Calculated properties

We ran DFT-PBEsol on L12 TaRh3 and found that its lowest optical phonon at the zone centre (negative if imaginary) is 131.0 cm⁻¹.
We ran DFT-PBEsol on hexagonal NbSi2 and found that its lowest optical phonon at the zone centre (negative if imaginary) is 141.9 cm⁻¹.
We ran DFT (LDA) on intermetallic ScNbMoGa (#99) and found that its lowest optical phonon at the zone centre (negative if imaginary) is 132.8 cm⁻¹.
We ran DFT (r2SCAN) on the lanthanum palladium tin arsenide La2Pd2SnAs (#187) (at 2 GPa) and found that its lowest optical phonon at the zone centre (negative if imaginary) is 28.15 cm⁻¹.
We ran DFT-PBEsol on Ba2MgSi (Amm2) and found that its lowest optical phonon at the zone centre (negative if imaginary) is 56.54 cm⁻¹.
We ran PET-OMat-S (machine-learned potential) on Y2MnCuSi4 (Amm2) and found that its lowest optical phonon at the zone centre (negative if imaginary) is 71.37 cm⁻¹.
We ran DFT-PBEsol on intermetallic Li2Ga (#63) (+2% uniaxial strain along [010], other dimensions held) and found that its lowest optical phonon at the zone centre (negative if imaginary) is 74.25 cm⁻¹.
We ran HSE12 on TaMo2SiC4 (#156) and found that its lowest optical phonon at the zone centre (negative if imaginary) is 96.43 cm⁻¹.
We ran DFT-PBEsol on Ag2HgSnSe4 (I-42m) and found that its lowest optical phonon at the zone centre (negative if imaginary) is 20.49 cm⁻¹.
We ran DFT (r2SCAN) on the gadolinium palladium germanide GdPdGe (#189) and found that its lowest optical phonon at the zone centre (negative if imaginary) is 82.09 cm⁻¹.
When HfSnS2 (R-3m) is calculated with DFT (r2SCAN), the lowest optical phonon at the zone centre (negative if imaginary) is 33.21 cm⁻¹.
We ran PET-OMAD-S (machine-learned potential) on the lutetium tungsten oxide LuWO4 (#13) and found that its lowest optical phonon at the zone centre (negative if imaginary) is 57.07 cm⁻¹.
When intermetallic Pt7Ni2 (#162) (+1.6% biaxial strain in the (11-20) plane) is calculated with MEAM (force field), the lowest optical phonon at the zone centre (negative if imaginary) is 68.97 cm⁻¹.
When Ga6N2P3As (#156) (+2% biaxial strain in the (0001) plane) is calculated with DFT (r2SCAN), the lowest optical phonon at the zone centre (negative if imaginary) is 47.17 cm⁻¹.
When CaClI (C2/m) (+3% uniaxial strain along [001]) is calculated with PBEsol+D3, the lowest optical phonon at the zone centre (negative if imaginary) is 34.56 cm⁻¹.
We ran DFT-PBEsol on the manganese gallium carbide Mn2GaC (#12) (remark: doubtful: it relaxed to a cell whose proportions differ from the given one's by over 8%) and found that its lowest optical phonon at the zone centre (negative if imaginary) is 120.6 cm⁻¹.
We ran vdW-DF on Sn2OH2 (#12) and found that its lowest optical phonon at the zone centre (negative if imaginary) is 31.14 cm⁻¹.
When Zr4SnC2Se (#187) is calculated with PET-MAD-S 1.6 (machine-learned potential), the lowest optical phonon at the zone centre (negative if imaginary) is 52.38 cm⁻¹.
When the lithium indium telluride LiInTe2 (#164) is calculated with PBE0+SOC, the lowest optical phonon at the zone centre (negative if imaginary) is 82.32 cm⁻¹.
When PbRuTeO6 (#149) (at 5 GPa) is calculated with vdW-DF2, the lowest optical phonon at the zone centre (negative if imaginary) is 93.50 cm⁻¹.
When intermetallic Nb2Tl (#139) is calculated with DFT (r2SCAN), the lowest optical phonon at the zone centre (negative if imaginary) is 124.2 cm⁻¹.
We ran PET-OMat-S (machine-learned potential) on Ti3FeIr2 (P4/mmm) and found that its lowest optical phonon at the zone centre (negative if imaginary) is 53.93 cm⁻¹.
When SiBr2Cl (#12) (at 2 GPa) is calculated with rVV10, the lowest optical phonon at the zone centre (negative if imaginary) is 33.87 cm⁻¹.
When Cu3TaS3Te (#160) is calculated with hybrid DFT (HSE06), the lowest optical phonon at the zone centre (negative if imaginary) is 75.26 cm⁻¹.